Calculations on Hf3Au4 (space group R-3) with SevenNet-0 (machine-learned potential) yield a unit-cell volume (hexagonal axes) of 816.1 Å³ and a number of atoms in the cell of 42.